Calculated properties

Rb3LiPb4 in Cmcm | r2SCAN meta-GGA | E_hull 0.0 meV per atom | cohesive energy per atom 2.26 eV per atom | crystallographic density D_x 5.72 g cm⁻³ | spin-orbit-corrected formation energy per atom -0.397 eV per atom
Ra3NpO6 in C2/m | r2SCAN+U | E_hull 0.0 meV per atom | crystallographic density D_x 8.58 g cm⁻³
Rb2Ag2SeS in Amm2 | r2SCAN+rVV10 | E_hull 45 meV per atom | cohesive energy per atom 3.04 eV per atom | crystallographic density D_x 4.13 g cm⁻³
Zn2P2Se6 in R-3 | r2SCAN+rVV10 | E_hull 0.0 meV per atom | cohesive energy per atom 3.05 eV per atom | crystallographic density D_x 4.86 g cm⁻³